* Pt (001) on an Y$_2$Si$_2$O$_7$ (110) substrate: r2SCAN+rVV10 with HSE06 band edges φ$_{Bn}$ 3.21 eV
* CoGa$_3$/SiGe (001) metal-semiconductor junction: r2SCAN with HSE06 band edges (remark: this method failed its lab check) φ$_{Bn}$ 0.62 eV, φ$_{Bp}$ 0.41 eV
* WB on diamond(111): r2SCAN with HSE06 band edges (remark: this method failed its lab check) φ$_{Bn}$ 4.68 eV, φ$_{Bp}$ 0.61 eV
* TiAl/CdZnTe$_2$ (001) metal-semiconductor junction: r2SCAN with HSE06 band edges (remark: this method failed a lab check: a barrier's change between two contacts on one III–V crystal; this method failed a lab check: a barrier's change between two nitrides or other such compounds on Si or Ge) φ$_{Bn}$ 0.71 eV, φ$_{Bp}$ 0.76 eV
* substitutional Mg on the In site at the Au(001)/InP(001) interface, 1.43×10¹⁴/cm²: r2SCAN (remark: a lone dopant may differ; an idealized interface; this method failed its lab check on Si and Ge) electron Schottky barrier height 0.52 eV, p-type SBH 0.51 eV
* orthorhombic ScGe (001)/InSe (0001) (P$\bar{6}$m2) stack: r2SCAN+rVV10 with HSE06 band edges (remark: this method failed a lab check: a barrier's change between two metals on one substrate) φ$_{Bn}$ -0.23 eV, φ$_{Bp}$ 1.33 eV
* Co (0001) contact to single-layer α-In$_2$Se$_3$ (octahedral In down): r2SCAN+rVV10 with HSE06 band edges (remark: the sheet didn't stay whole; this method failed a lab check: a barrier's change between two contacts, against spectra) φ$_{Bn}$ -0.272 eV, φ$_{Bp}$ 1.81 eV
* hexagonal Pr (0001)/monoclinic Ba$_2$ZnO$_3$ (001) stack: r2SCAN+rVV10 with HSE06 band edges (remark: this method failed a lab check: a barrier's change between two metals on one substrate; 4f levels left out) φ$_{Bn}$ 0.23 eV, φ$_{Bp}$ 4.24 eV